Computed values

Within PBEsol+DMFT, La3Rh2In3 in P-62m is found to have a Sommerfeld coefficient γ of 11.400 mJ/(mol K²).